{"formula": "orthorhombic CsNaTiS3", "sg": "Cmcm", "xc": "r2SCAN+rVV10", "unit cell volume [Å³]": 627.1, "number of atoms in the cell": 24}